Calculated properties

HSE06 predicts that Ag2CdS3SeSi [Cm] has an electronic permittivity of 5.71, a refractive index of 2.39, a birefringence of 0.055, a reflectance below the gap of 0.168 and an electronic polarisability of 26.9 Å³ per formula unit.
r2SCAN+U gives CuLu2O4 [I4/mmm] an energy of formation of -2.97 eV per atom.